DFT results

InB3Sb4 (space group P-4m2) was studied in r2SCAN meta-GGA, where its unit cell volume (8 atoms) equals 173.5 Å³.
Within DFT (PBEsol), MoAl₂O₆ (space group P4₂/mnm) is found to have a conventional cell volume (Z = 2) of 173.1 Å³.
CoFeO2(OH)2 (space group Pm) was studied in r²SCAN+rVV10, where its volume of the unit cell equals 67.52 Å³ and its number of formula units Z equals 1.
Within r2SCAN meta-GGA, Hf₂Al₂MgY₂CaO₁₂ (space group I4̄2d) is found to have a unit-cell volume of 1957 Å³ and a number of atoms in the cell of 160.
Within DFT (PBE), AgTa₂ (space group P3̄m1) is found to have a cell volume of 54.76 Å³ and a number of atoms in the cell of 3.
HgBa₂Se₂ (space group P4₂/mcm) was studied in r²SCAN+rVV10, where its cell volume V equals 1056 Å³ and its number of formula units Z equals 6.
C₆H₈FNTe₂ (space group P4₁) was studied in HSE06+D3, where its conventional cell volume equals 868.3 Å³, its number of atoms in the cell equals 72 and its volume per atom equals 12.06 Å³.
RuAlO₄ (space group I4₁md) was studied in r²SCAN+U, where its cell volume V (Z = 4) equals 235.4 Å³.
Within HSE06 hybrid DFT, AcBiAl2O6 (space group R3) is found to have a unit cell volume (hexagonal axes) of 337.8 Å³, a number of formula units Z of 3 and a volume per atom of 11.26 Å³.
InPd₅Mg₂Si₂ (space group P4/mbm) was studied in r2SCAN meta-GGA, where its unit cell volume equals 325.0 Å³ and its number of atoms in the cell equals 20.
SnMg₂GeO₆ (space group R3) was studied in DFT (PBEsol), where its unit cell volume (hexagonal axes) equals 316.4 Å³ and its number of atoms in the cell equals 30.
SnLa₃O₆ (space group R3̄) was studied in r2SCAN meta-GGA, where its unit cell volume (hexagonal axes, Z = 6) equals 1051 Å³ and its volume per atom equals 17.52 Å³.
Sc₂Ba₃O₇ (space group I4/mmm) was studied in r²SCAN+rVV10, where its cell volume equals 372.8 Å³ and its number of formula units Z equals 2.
Within r2SCAN meta-GGA, AuPd₄Hf (space group F4̄3m) is found to have a unit cell volume of 393.4 Å³ and a number of formula units Z of 4.
Pd3Pb (space group Pm-3m) was studied in PET-OMAD-S (machine-learned potential), where its unit cell volume (4 atoms) equals 65.92 Å³.
Within GFN1-xTB (tight binding), GeSi7C8 (space group P3m1) is found to have a unit cell volume of 182.6 Å³ and a number of formula units Z of 1.
Within r²SCAN+rVV10, Ruddlesden-Popper Sr2HfO4 (space group I4/mmm) is found to have a volume of the conventional unit cell (14 atoms) of 211.3 Å³.
Within MACE-MPA-0 (machine-learned potential), Ti2ReIr2CoAl2 (space group P-4m2) is found to have a unit-cell volume (8 atoms) of 112.4 Å³.
Within PET-OMat-S (machine-learned potential), Ca2In (space group Cmcm) (remark: doubtful: the cell's symmetry or starting geometry may have kept it from a lower structure) is found to have a unit cell volume of 400.5 Å³ and a number of formula units Z of 4.
Within DFT (PBEsol), Ga₄Ag₃PdBa₂ (space group P4̄m2) is found to have a conventional cell volume of 220.9 Å³ and a number of atoms in the cell of 10.
Ga₄In₂Au₃ (space group P3̄m1) was studied in DFT (PBEsol), where its volume of the unit cell equals 183.3 Å³, its number of atoms in the cell equals 9 and its volume per atom equals 20.37 Å³.
Ir₂ZnTi (space group P4/mmm) was studied in PET-OMAD-S (machine-learned potential), where its volume of the conventional unit cell equals 55.58 Å³ and its number of formula units Z equals 1.
Within DFT (PBEsol), BiKTe₂ (space group R3̄m) is found to have a cell volume (hexagonal axes, Z = 3) of 432.1 Å³.
Within r2SCAN meta-GGA, KS₃ (space group C2) is found to have a unit cell volume of 490.6 Å³ and a number of formula units Z of 4.
MoZn₁₄Mg₆Te₃O₃₂ (space group C2) was studied in HSE06 hybrid DFT, where its cell volume equals 1247 Å³ and its number of atoms in the cell equals 112.
Within r2SCAN meta-GGA, Ru₃Ge (space group P6₃/mmc) is found to have a unit cell volume (Z = 2) of 110.6 Å³.
CoBiO₃ (space group P2₁/m) was studied in r²SCAN+U, where its unit cell volume (20 atoms) equals 247.8 Å³.
Within r2SCAN meta-GGA, RuPt2Au (space group P4/mmm) is found to have a cell volume V (4 atoms) of 61.58 Å³ and a volume per atom of 15.39 Å³.
FeCa₂SbO₆ (space group P2₁/c) was studied in r2SCAN meta-GGA, where its cell volume (Z = 2) equals 233.2 Å³.
Fe₂Ti₄O (space group Fd3̄m) was studied in r2SCAN meta-GGA, where its unit cell volume equals 1449 Å³ and its number of atoms in the cell equals 112.
RbOH (space group Cmcm) was studied in r2SCAN meta-GGA, where its cell volume V (Z = 4) equals 201.7 Å³.
Al₂Ga₂PSbAs₂ (space group Fmm2) was studied in MS2, where its unit-cell volume equals 757.1 Å³, its number of formula units Z equals 4 and its volume per atom equals 23.66 Å³.